Simulation summary

orthorhombic As$_{2}$MoNa$_{2}$Pd in Pccm | DFT (r2SCAN) | cell volume (12 atoms): 240.7 Å³
tetragonal LiSbSr in P4/nmm | DFT (r2SCAN) | cell volume: 167.6 Å³ | number of formula units Z: 2
tetragonal Al$_{6}$CoLa in P4/mmm | PET-OMAD-S (machine-learned potential) | cell volume: 145.5 Å³ | number of atoms in the cell: 8
ScTi3Co6Ni2 in R3m | DFT (r2SCAN) (remark: doubtful) | cell volume (hexagonal axes, 36 atoms): 459.4 Å³
hexagonal AlB$_{8}$Hf$_{2}$Ta in P6/mmm | DFT (r2SCAN) | cell volume (12 atoms): 112.2 Å³
tetragonal Co$_{3}$Cu$_{2}$NiPd$_{2}$ in P$\bar{4}$m2 | MACE-MPA-0 (machine-learned potential) | cell volume (8 atoms): 99.32 Å³
Cs2AgBiBr6 in Fm-3m | DFT (r2SCAN) | cell volume (40 atoms): 1459 Å³
monoclinic CdGeO$_{5}$Sn in C2/c | DFT (r2SCAN) | cell volume: 409.9 Å³ | number of formula units Z: 4
tetragonal AgAu$_{2}$Li in P4/mmm | DFT (PBEsol) | cell volume: 63.32 Å³ | number of formula units Z: 1 | volume per atom: 15.83 Å³
rhombohedral cadmium hafnate (CdHfO$_{3}$) in R$\bar{3}$ | DFT (PBE) | cell volume (hexagonal axes): 406.8 Å³ | number of atoms in the cell: 30
Au4Pb in I4/m | hybrid DFT (HSE06) (remark: doubtful: it relaxed to a cell whose proportions differ from the given one's by over 8%) | cell volume (Z = 2): 199.1 Å³ | volume per atom: 19.91 Å³
VW3Hg in P4/nmm | DFT (r2SCAN) | cell volume: 166.0 Å³ | number of formula units Z: 2